First-principles data

| crystal | symmetry | case | functional | remark | result |
|---|---|---|---|---|---|
| Na2ZnSn4Ge | No. 122 | (1 0 5) slab | r2SCAN meta-GGA | may be polar | surface energy γ 0.57 J/m2 |
| LiTlPdF6 | No. 102 | - | r2SCAN meta-GGA | - | shortest Li–F bond length 2.05 Å; shortest Pd–F bond length 2.16 Å; shortest Tl–F bond length 2.17 Å |
| CoPt2Zn | P4mm | - | DFT (PBEsol) | - | formation energy from the elements -0.16 eV atom⁻¹ |
| barium azide (Ba(N3)2) | No. 11 | - | r2SCAN meta-GGA | - | m_e* 1.40 mₑ |
| Sb2Se | No. 164 | - | r2SCAN+rVV10 | - | pressure coefficient of the highest-frequency mode -0.3 cm-1/GPa; Gruneisen parameter of the highest phonon mode -0.04; min. Grüneisen γ (modes ≥ 50 cm-1) -0.3; K_0 31 GPa |
| BaZn3V2O8(OH)2 | No. 166 | silicon atom occupying a vanadium lattice site | r2SCAN with HSE06 band edges | By its imaginary polar vibration the perfect crystal would distort at 0 K, and these numbers are for the undistorted form | acceptor ionization energy (1-/0) 1.21 eV; (1-/0) CTL below the CBM 3.45 eV |
| Ba2CrTaO6 | Fm-3m | - | r2SCAN+U | - | Ba-projected ⟨ω_ph⟩ 122 cm^-1; Cr-projected ⟨ω_ph⟩ 294 cm^-1; Ta-projected ⟨ω_ph⟩ 185 cm^-1; O-projected ⟨ω_ph⟩ 416 cm^-1 |
| SiGe(110) (F-43m)/CuCl(110) (F-43m) stack | - | - | HSE06 hybrid DFT | this method missed its lab check | valence-band offset (SiGe minus CuCl) 1.01 eV; conduction-band offset (SiGe minus CuCl) -0.32 eV |
| MgHf2O5 | No. 63 | magnesium self-interstitial | r2SCAN with HSE06 band edges | further charges may be stable | zero-phonon line for hole capture in charge state 0 5.37 eV; relaxation energy E_rel (hole capture, initial charge 0) 1.19 eV; average vibrational quantum for hole capture by a center of charge 0 58 meV; lower bound on the electron–phonon coupling strength (Huang–Rhys S) for hole capture at defect charge 0 20.6; classical barrier ΔE_b for non-radiative hole capture in the 0 charge state 3.67 eV; luminescence peak if a centre of charge 0 captures a hole radiatively 4.18 eV |
| LaScSe2 | R-3m | on the lattice of YScSe2 | DFT (PBEsol) | - | ρ_0λ within the basal plane 12.47 10⁻¹⁶ Ω m²; ρλ along the c-axis 10.45 10⁻¹⁶ Ω m² |
| Hg4BeS4Se | No. 160 | - | MACE-MPA-0 (machine-learned potential) | - | lowest optical-branch frequency at the BZ center (negative for an imaginary mode) 19.79 cm^-1 |
| Y2ScPt9 | No. 123 | - | r2SCAN meta-GGA | - | Pt–Pt nearest-neighbor distance 2.80 Å; shortest Sc–Pt bond length 2.80 Å; shortest Y–Pt bond length 2.87 Å |
| CaMg3Zn2Bi4 | No. 12 | - | r2SCAN+rVV10 | - | formation energy from the elements -0.33 eV atom⁻¹ |
| CaRhRuO6 | P-31c | - | r2SCAN meta-GGA | - | m_e* 2.20 mₑ |
| La2NiIrGa | No. 129 | - | r2SCAN meta-GGA | - | real permittivity ε′ at 633 nm -1.4; imaginary part of the relative permittivity at 633 nm 21 |
| Sc3Zr2Si3 | P63/mcm | - | r2SCAN meta-GGA | - | interband ε_2 at 3 eV 12; interband ε_2 at 5 eV 11 |
| Sr3TiVO7 | No. 107 | - | r2SCAN+U | - | shear modulus of elasticity 86 GPa; Young's modulus E 216 GPa |
| Co7Pt6 | R-3m | - | r2SCAN meta-GGA | - | elongation of the equilibrium morphology 1.02; flatness of the Wulff polyhedron 1; area fraction of the dominant facet family in the Wulff shape 21 %; weighted surface energy of the Wulff shape 2.02 J/m2; energy of formation of a 5 nm nanocrystal 0.106 eV atom⁻¹; sphericity of the equilibrium crystal shape 0.98 |
| CaZrP2 | R3m | (11-20) surface, 5.7 Å film | r2SCAN meta-GGA | - | surface energy γ 1.34 J/m2 |
| Zn2PdCl8 | No. 12 | - | r2SCAN+rVV10 | - | E above hull 66 meV atom⁻¹; cohesive energy per atom 2.66 eV atom⁻¹; volumetric mass density 3.28 g/cm³ |
| YCu2Sn2 | No. 11 | - | r2SCAN meta-GGA | - | 4d orbital population per Y atom (occupied states) 2.1; band center ε_4d − E_F of occupied Y states -2.34 eV; 3d orbital population per Cu atom (occupied states) 9.7; band center ε_3d − E_F of occupied Cu states -3.53 eV; 5s orbital population per Sn atom (occupied states) 1.4; band center ε_5s − E_F of occupied Sn states -7.83 eV |
| gallium vanadate (GaVO4) | No. 82 | - | r2SCAN meta-GGA | - | Fröhlich α (electrons) 3.86; polaron binding energy for electrons 283 meV; polaron mass for electrons 5.2 mₑ; hole Fröhlich coupling constant 7.60; ⟨ħω_LO⟩ 69 meV |
| Zr(PO4)F | No. 15 | - | r2SCAN meta-GGA | - | shortest P–O bond length 1.53 Å; shortest Zr–O bond length 2.05 Å; shortest Zr–F bond length 2.09 Å |
| spinel ZnGa2O4 | Fd-3m | N on O's site | r2SCAN with HSE06 band edges | - | zero-phonon line energy E_ZPL for capture of an electron by the defect with charge 0 2.31 eV; Franck–Condon shift for electron capture at charge 0 1.02 eV; ⟨ħω⟩ (e⁻ capture, initial q = 0) 60 meV; lower-bound estimate of the Huang–Rhys parameter S for electron trapping in charge state 0 16.9; classical barrier for nonradiative electron capture in the 0 charge state 0.41 eV; PL band maximum ħω_max for radiative capture of a CBM electron in charge state 0 1.29 eV |